ordered In0.5Ga0.5As (Cm, No. 8) was studied in HISS, where its mixing enthalpy with respect to P63mc InAs and P63mc GaAs equals 10.79 meV/atom.